First-principles data

crystal & theory & remark & result \\
\hline
I4/mmm Sm2O2Te(101) on P42/mnm MgH2(110) & r2SCAN+rVV10 with HSE06 band edges & 4f levels left out & valence band offset ΔE$_v$ (positive if lower in the substrate) 2.07 eV; conduction band offset ΔE$_c$ (positive if lower in the substrate) -0.79 eV \\
PbTiO$_3$(210) [P4mm] with a CsF(100) [Fm-3m] overlayer & r2SCAN+rVV10 with HSE06 band edges & - & valence band offset ΔE$_v$ (positive if lower in the substrate) -2.15 eV; conduction band offset ΔE$_c$ (positive if lower in the substrate) 2.34 eV \\
GeS(001) [Pnma] with a BaSnO$_3$(110) [Pm-3m] overlayer & r2SCAN+rVV10 with HSE06 band edges & - & valence band offset ΔE$_v$ (positive if lower in the substrate) -2.53 eV; conduction band offset ΔE$_c$ (positive if lower in the substrate) -1.64 eV \\
P63mc BeO(0001)A on P63mc ZnO(10-10) & r2SCAN+rVV10 with HSE06 band edges & - & valence band offset ΔE$_v$ (positive if lower in the substrate) -0.983 eV; conduction band offset ΔE$_c$ (positive if lower in the substrate) 6.09 eV \\
Sb$_2$Te$_3$(0001) [R-3m] with an AgCu$_2$PS$_4$(010) [Pmn2$_1$] overlayer & r2SCAN+rVV10 with HSE06 band edges & - & valence band offset ΔE$_v$ (positive if lower in the substrate) -1.13 eV; conduction band offset ΔE$_c$ (positive if lower in the substrate) 1.15 eV \\
CdSnAs$_2$(110) [I-42d] with an AlInAs$_2$(100) [P-4m2] [zincblende (110)] overlayer & hybrid DFT (HSE06) & not checked against measurements & valence band offset ΔE$_v$ (positive if lower in the substrate) -0.29 eV; conduction band offset ΔE$_c$ (positive if lower in the substrate) 0.94 eV \\
SnO$_2$(110) [P4$_2$/mnm] with a GeO$_2$(100) [P4$_2$/mnm] overlayer & r2SCAN+rVV10 with HSE06 band edges & - & valence band offset ΔE$_v$ (positive if lower in the substrate) 0.128 eV; conduction band offset ΔE$_c$ (positive if lower in the substrate) 1.03 eV \\
AlAs(100) [F-43m] with a CdGeAs$_2$(100) [I-42d] overlayer, lattice match 2 & r2SCAN+rVV10 with dielectric-dependent hybrid r2SCAN band edges & not checked against measurements & valence band offset ΔE$_v$ (positive if lower in the substrate) 0.68 eV; conduction band offset ΔE$_c$ (positive if lower in the substrate) -1.10 eV \\
CaMg$_2$N$_2$(0001) [P-3m1] with a Na$_3$OCl(100) [Pm-3m] overlayer & r2SCAN+rVV10 with HSE06 band edges & - & valence band offset ΔE$_v$ (positive if lower in the substrate) -2.15 eV; conduction band offset ΔE$_c$ (positive if lower in the substrate) -1.80 eV \\
I4/mmm RbAgO(110) on Pnma GeSe(100) & r2SCAN+rVV10 with HSE06 band edges & - & valence band offset ΔE$_v$ (positive if lower in the substrate) -0.402 eV; conduction band offset ΔE$_c$ (positive if lower in the substrate) 1.15 eV \\
Zr$_3$GeO$_8$(001) [I-42m] with an AlF$_3$(01-12) [R-3c] overlayer & r2SCAN+rVV10 with HSE06 band edges & - & valence band offset ΔE$_v$ (positive if lower in the substrate) -1.97 eV; conduction band offset ΔE$_c$ (positive if lower in the substrate) 3.06 eV \\
Ga$_2$AsP(001) [P-4m2] [zincblende (100)] with a ZnGeAs$_2$(100) [I-42d] overlayer, lattice match 3 & r2SCAN+rVV10 with HSE06 band edges & not checked against measurements & valence band offset ΔE$_v$ (positive if lower in the substrate) 0.31 eV; conduction band offset ΔE$_c$ (positive if lower in the substrate) -0.42 eV \\
Ga$_2$AsP(112) [P-4m2] [zincblende (110)] with a Si$_3$Ge(112) [P-4m2] [diamond structure (110)] overlayer & r2SCAN+rVV10 with HSE06 band edges & - & valence band offset ΔE$_v$ (positive if lower in the substrate) 0.256 eV; conduction band offset ΔE$_c$ (positive if lower in the substrate) -0.679 eV \\
BiGaO$_3$(001) [Pcca] with a Li$_2$S(110) [Fm-3m] overlayer & r2SCAN+rVV10 with HSE06 band edges & - & valence band offset ΔE$_v$ (positive if lower in the substrate) 0.559 eV; conduction band offset ΔE$_c$ (positive if lower in the substrate) 1.94 eV \\
Pm-3m SrTiO3(100) on P4/nmm BiOCl(001) & r2SCAN+rVV10 with HSE06 band edges & - & valence band offset ΔE$_v$ (positive if lower in the substrate) 1.86 eV \\
LiF(100) [Fm-3m] with an InI(111) [Cmcm] overlayer & r2SCAN+rVV10 with HSE06 band edges & - & valence band offset ΔE$_v$ (positive if lower in the substrate) 4.64 eV; conduction band offset ΔE$_c$ (positive if lower in the substrate) -5.79 eV \\